At the DFT (PBEsol) level, Y3GaSe4S2 (P1) (+1.2% biaxial strain in the (001) plane) shows an energy relative to the unstrained structure of 1.990 meV per atom and an average in-plane stress (σ<sub>xx</sub> + σ<sub>yy</sub>)/2 (tensile > 0) of 1.203 GPa.
According to SevenNet-0 (machine-learned potential), NiCaBa (P2<sub>1</sub>/m, monoclinic) (under uniaxial strain of -2% in the [100] direction) (remark: doubtful: it relaxed to a cell whose proportions differ from the given one's by over 8%) has an energy relative to the unstrained structure of 0.710 meV per atom and a uniaxial stress (tension positive) of -0.325 GPa.
According to BEEF-vdW, GaInZn<sub>4</sub>O<sub>7</sub> (P6<sub>3</sub>/mmc, hexagonal) (-2.4% (0001) biaxial strain) has an energy relative to the unstrained structure of 12.10 meV per atom and an average in-plane stress (σ<sub>xx</sub> + σ<sub>yy</sub>)/2 (tensile > 0) of -6.495 GPa.
According to DFT (PBEsol), Zn<sub>2</sub>CdTe<sub>3</sub> (Cc, monoclinic) (+1.5% (001) biaxial strain) has an energy relative to the unstrained structure of 3.790 meV per atom and an average in-plane stress (σ<sub>xx</sub> + σ<sub>yy</sub>)/2 (tensile > 0) of 1.332 GPa.
According to MACE-MPA-0 (machine-learned potential), CuNiSrSi (P6<sub>3</sub>mc, hexagonal) (under uniaxial strain of -0.8% in the [11-20] direction) has an energy relative to the unstrained structure of 0.559 meV per atom and a uniaxial stress (tension positive) of -1.151 GPa.
According to Tersoff (force field), ordered Si<sub>0.375</sub>Ge<sub>0.625</sub> (R3m, rhombohedral) (+3% (0001) biaxial strain) has an energy relative to the unstrained structure of 22.52 meV per atom and an average in-plane stress (σ<sub>xx</sub> + σ<sub>yy</sub>)/2 (tensile > 0) of 5.309 GPa.
According to DFT (LDA), GaZnAsS (R3m, rhombohedral) ((0001)-plane biaxial strain: +2.25%, cell clamped out of plane) has an energy relative to the unstrained structure of 11.85 meV per atom and an average in-plane stress (σ<sub>xx</sub> + σ<sub>yy</sub>)/2 (tensile > 0) of 3.948 GPa.
At the PET-OMAD-S (machine-learned potential) level, ordered Mg<sub>0.5</sub>Cd<sub>0.5</sub>Te (R3m, rhombohedral) (under uniaxial strain of -1% in the [0001] direction) shows an energy relative to the unstrained structure of 0.425 meV per atom and a uniaxial stress (tension positive) of -0.406 GPa.
At the DFT (LDA) level, AgCs<sub>3</sub>Te (P6<sub>3</sub>/m, hexagonal) (under uniaxial strain of -1% in the [0001] direction) shows an energy relative to the unstrained structure of 0.447 meV per atom and a uniaxial stress (tension positive) of -0.355 GPa.
According to PET-OMat-S (machine-learned potential), Mo<sub>4</sub>Ti<sub>5</sub> (P-3m1, trigonal) ((10-10)-plane biaxial strain: +2.4%, cell clamped out of plane) has an energy relative to the unstrained structure of 17.58 meV per atom and an average in-plane stress (σ<sub>xx</sub> + σ<sub>yy</sub>)/2 (tensile > 0) of 6.924 GPa.
At the GFN1-xTB (tight binding) level, Ir<sub>7</sub>Ti (Fm-3m, cubic) (-2% (001) biaxial strain) shows an energy relative to the unstrained structure of 14.52 meV per atom and an average in-plane stress (σ<sub>xx</sub> + σ<sub>yy</sub>)/2 (tensile > 0) of -8.312 GPa.
According to PET-MAD-S 1.6 (machine-learned potential), Si<sub>3</sub>Ge<sub>2</sub>Sn (I-4m2, tetragonal) (-3.6% axial strain along [001] at fixed cross-section) has an energy relative to the unstrained structure of 10.66 meV per atom and a uniaxial stress (tension positive) of -4.173 GPa.
According to DFT (PBEsol), AlLaTeSe (Pm, monoclinic) (under uniaxial strain of -1.5% in the [010] direction) has an energy relative to the unstrained structure of 1.352 meV per atom and a uniaxial stress (tension positive) of -1.090 GPa.
According to DFT (PBEsol), Al<sub>3</sub>GaAs<sub>2</sub>P<sub>2</sub> (Pm, monoclinic) (under uniaxial strain of -1.5% in the [010] direction) has an energy relative to the unstrained structure of 1.813 meV per atom and a uniaxial stress (tension positive) of -1.805 GPa.
According to GFN1-xTB (tight binding), 6H-carborundum (P6<sub>3</sub>mc, hexagonal) ((0001)-plane biaxial strain: +2.4%, cell clamped out of plane) has an energy relative to the unstrained structure of 20.15 meV per atom and an average in-plane stress (σ<sub>xx</sub> + σ<sub>yy</sub>)/2 (tensile > 0) of 11.32 GPa.
At the DFT (PBEsol) level, CdBa<sub>2</sub>N<sub>2</sub> (I4/mmm, tetragonal) (under uniaxial strain of +0.5% in the [110] direction) shows an energy relative to the unstrained structure of 0.113 meV per atom and a uniaxial stress (tension positive) of 0.393 GPa.